Computed values

r2SCAN gives Ca2RuIn (C2/m) a formation energy of -0.27 eV/atom.

r2SCAN+rVV10 predicts that BiAtCl4 (C2/c) has a formation energy of -0.85 eV/atom.